Zn5STe4 (R3m) | DFT (r2SCAN) | cell volume (hexagonal axes): 801.6 Å³ | number of formula units Z: 3
ordered Ga0.5Al0.5P (P-4m2) | hybrid DFT (HSE06) | unit cell volume: 81.80 Å³ | number of atoms in the cell: 4
Ti2Nb3MoN6 (Cm) | DFT (PBE) | volume of the conventional unit cell: 247.5 Å³ | number of atoms in the cell: 24
TaSiGe2 (P3m1) | MACE-MPA-0 (machine-learned potential) (remark: doubtful: it relaxed to a cell whose proportions differ from the given one's by over 8%) | unit cell volume: 259.8 Å³ | number of atoms in the cell: 12
LiMnTe2 (P-31m) | DFT (r2SCAN) | unit cell volume (12 atoms): 280.4 Å³
Ta4CP (C2/m) | HISS | cell volume (Z = 2): 183.4 Å³
Cu2Ga2SeTe3 (Cm) | MACE-MPA-0 (machine-learned potential) | cell volume: 862.6 Å³ | number of formula units Z: 4
AlTiN2 (P4/mmm) | DFT (r2SCAN) | cell volume: 36.04 Å³ | number of atoms in the cell: 4
Ba4SiGe (R-3m) | PET-OMAD-S (machine-learned potential) | unit-cell volume (hexagonal axes): 737.9 Å³ | number of formula units Z: 3
Ta2MoSi (Ama2) | DFT (PBEsol) | unit cell volume (16 atoms): 249.7 Å³
ordered Sc0.75In0.25N (I4/mmm) | PET-OMAD-S (machine-learned potential) | conventional cell volume (16 atoms): 184.1 Å³ | volume per atom: 11.51 Å³
Ho3WO7 (C2221) | r²SCAN+U | cell volume: 565.8 Å³ | number of formula units Z: 4